{"compound": "Fr6H2BrCl3", "space_group": "Cm, No. 8", "method": "PET-MAD-S 1.6+D3(BJ) (machine-learned potential)", "bulk modulus [GPa]": 13}
{"compound": "Hf6AuSn2", "space_group": "P-62m, No. 189", "method": "r²SCAN", "interband ε2 (3 eV)": 12, "interband ε2 (5 eV)": 9.3}
{"compound": "Li2CrO4", "space_group": "Pmn21, No. 31", "system": "(102) facet, spin-restricted", "method": "r²SCAN", "surface energy [J/m2]": 0.4}
{"compound": "Sc2GeSe4", "space_group": "Fd-3m, No. 227", "method": "HSE06 with spin–orbit coupling", "undoped Seebeck coefficient with scattering by density of states (600 K) [μV/K]": 476, "undoped Seebeck coefficient with scattering by density of states (900 K) [μV/K]": 370}
{"compound": "sinoite (Si2ON2)", "system": "Si vacancy defect, in the growth limit that most favours this defect", "method": "r2SCAN with HSE06 band edges", "remark": "further charges may be stable", "formation energy with Fermi level at valence band top (charge +1) [eV]": 9.20, "formation energy with Fermi level at valence band top (charge 0) [eV]": 10.40, "formation energy with Fermi level at valence band top (charge -1) [eV]": 13.06, "formation energy with Fermi level at valence band top (charge -2) [eV]": 15.63, "formation energy with Fermi level at valence band top (charge -3) [eV]": 19.78, "formation energy with Fermi level at valence band top (charge -4) [eV]": 24.21}
{"compound": "La6SbAs3S2", "space_group": "C2/m", "method": "r2SCAN+rVV10", "elastic constant (C46) [GPa]": -9.6}
{"compound": "ABW-type LiZnAsO4·H2O", "method": "r²SCAN", "gap slope with pressure [meV/GPa]": 39.0, "calculated gap slope with log volume [eV]": -1.38, "calculated least direct gap slope with log volume [eV]": -1.90, "hydrostatic bulk modulus [GPa]": 35.3}
{"compound": "Nb4AuC2S", "space_group": "P-6m2, No. 187", "method": "r²SCAN", "shear modulus [GPa]": 97.4, "Young's modulus [GPa]": 252, "Poisson ratio": 0.29, "density [g/cm³]": 9.02, "hydrostatic bulk modulus [GPa]": 202, "universal anisotropy index": 0.22}
{"compound": "tetragonal LaOF", "system": "(101) facet, OF-terminated, with La beneath, from the bulk band edges", "method": "r²SCAN", "surface electron affinity [eV]": 0.9}
{"compound": "Ca2LaSn", "space_group": "P4/mmm", "method": "r²SCAN", "nearest neighbours (Ca–Ca) [Å]": 3.52, "nearest neighbours (La–Sn) [Å]": 3.52}
{"compound": "Ca3Zn2P4", "space_group": "C2/m", "system": "at 600 K", "method": "r²SCAN", "cubic forces at classical thermal displacements percent of harmonic": 30, "four phonon percent of heat carrying phonons scattering": 11, "tunnelling percent of conductivity": 14}
{"compound": "NpI2Br2", "space_group": "P2/m, No. 10", "method": "r2SCAN+rVV10 shifted to the HSE06 gap", "refractive index at long wavelengths": 2.21, "electronic permittivity": 4.89, "refractive index at 589 nm": 2.77, "birefringence at long wavelengths": 0.541, "birefringence at 589 nm": 1.460, "onset of direct absorption at 1 per μm [eV]": 1.87}
{"compound": "CeAmS3", "space_group": "Pnma", "method": "r²SCAN", "remark": "Three compounds that might be among its lowest competing phases, Ce4Am11S22 (structure by analogy, space group C2/m, with 37 atoms in its primitive cell), Ce2AmS5 (structure by analogy, space group Pna2_1, with 32 atoms in its primitive cell) and Ce3AmS6 (structure by analogy, space group P2_1/m, with 20 atoms in its primitive cell), went uncalculated, so the energy above the hull may be too low; One structure of this formula that might lie lower, CeAmS3 (structure by analogy, space group P2_1/m, with 40 atoms in its primitive cell), went uncalculated, so the energy above the hull may be too low", "energy above hull [meV/atom]": 24}
{"compound": "orthorhombic CaVO3", "system": "neutral Ca vacancy defect, Ca-rich regime", "method": "r2SCAN+U", "change of net moment [μB]": 0.0}
{"compound": "Al5P2Sb3", "space_group": "I-4m2, No. 119", "method": "optB86b-vdW", "remark": "doubtful: it includes the strain energy of another functional's geometry", "energy of formation [eV/atom]": -0.3}
{"compound": "Sm2CoGe2", "space_group": "C2/m, No. 12", "method": "r²SCAN", "remark": "4f moments left out", "log moment slope with log volume": 1.32, "hydrostatic bulk modulus [GPa]": 81.3}
{"compound": "Sc(TeO3)F", "space_group": "Pnna", "system": "Cl on O's site, site 8e at 0.05 0.16 0.35", "method": "r2SCAN with HSE06 band edges", "zero phonon line (hole capture at charge 0) [eV]": 2.77, "relaxation energy (hole capture at charge 0) [eV]": 1.46, "mean phonon energy (hole capture at charge 0) [meV]": 50, "lower bound on the Huang Rhys factor (hole capture at charge 0)": 29.1, "classical barrier to nonradiative capture (hole capture at charge 0) [eV]": 0.29, "emission peak if radiative (hole capture at charge 0) [eV]": 1.31}
{"compound": "NaCr3Se5", "space_group": "Cmcm, No. 63", "system": "(001) facet", "method": "r²SCAN", "surface energy [J/m2]": 0.5}
{"compound": "TlBe2PuF8", "space_group": "P-1, No. 2", "method": "r2SCAN+U", "electrons per atom (filled shells, Pu 5f)": 5.2, "band centre from the valence band top (filled shells, Pu 5f) [eV]": -0.61, "electrons per atom (filled shells, F 2p)": 5.6, "band centre from the valence band top (filled shells, F 2p) [eV]": -5.21}
{"compound": "Ho2CrO6", "space_group": "C2/c", "method": "r²SCAN", "remark": "4f levels left out", "energy above hull [meV/atom]": 35, "density [g/cm³]": 7.35}
{"compound": "Sn4BiSb5", "space_group": "I4/mmm", "method": "r2SCAN+rVV10", "states at the Fermi level per eV per atom of its element (Sn 5s)": 0.11, "states at the Fermi level per eV per atom of its element (Sn 5p)": 0.24, "states at the Fermi level per eV per atom of its element (Bi 6s)": 0.060, "states at the Fermi level per eV per atom of its element (Bi 6p)": 0.39, "states at the Fermi level per eV per atom of its element (Sb 5s)": 0.036, "states at the Fermi level per eV per atom of its element (Sb 5p)": 0.43}
{"compound": "Fe2CoNi9", "space_group": "P4/mmm, No. 123", "method": "r²SCAN", "log moment slope with log volume": 0.39, "hydrostatic bulk modulus [GPa]": 214}
{"compound": "Sb3As", "space_group": "R-3m", "method": "PBEsol", "lowest optical phonon at the zone centre (negative if imaginary) [cm⁻¹]": 43.65}
{"compound": "Rb3TcH8", "space_group": "I-42m, No. 121", "method": "r2SCAN shifted to the HSE06 gap", "refractive index at 589 nm (across c)": 1.83, "refractive index at 589 nm (along c)": 1.80}